First-principles data

- tetragonal Br5 Cl1 Cs2 Ru1 (I4mm): PBEsol+SOC total magnetic moment per atom 0.22 μB/atom
- orthorhombic B2 Co3 Zn2 (Cmmm), spins ferromagnetic: hybrid DFT (HSE06) (remark: doubtful: the cell isn't fully relaxed) total magnetic moment per atom 0.55 μB/atom